formula, space group, theory, result
TaNbPt2Se6Te2, "P3m1, no. 156", r2SCAN+rVV10, volume of the conventional unit cell 563.6 Å³; number of atoms in the cell 24
Mg2GeO4, Fd-3m, r2SCAN+rVV10, volume of the conventional unit cell (Z = 8) 557.2 Å³
Ca2Y2O4IBr, "P4mm, no. 99", HSE06, volume of the conventional unit cell (20 atoms) 416.1 Å³
NiPtCu6, "Fm-3m, no. 225", PET-OMat-S (machine-learned potential), volume of the conventional unit cell (32 atoms) 391.5 Å³; volume per atom 12.23 Å³